Simulation summary

tetragonal Hf2NbGe2 (#127); PBEsol+DMFT; linear specific heat coefficient γ 4.935 mJ/(mol K²)